DFT results

r²SCAN+rVV10 with HSE06 band edges run on palmierite-type Sr3V2O8 (01-12) on rhombohedral CaCN2 (01-12) finished: ΔEv (Sr3V2O8 relative to CaCN2) = -1.87 eV, ΔEc (Sr3V2O8 relative to CaCN2) = -1.49 eV